(100)-oriented monoclinic Ba2AgAu2 surface [C2/m, No. 12] by DFT-r2SCAN → surface energy per unit area 0.55 J m⁻²
orthorhombic Ti6Fe5Ge [Immm, No. 71] by DFT-r2SCAN → formation energy -0.29 eV per atom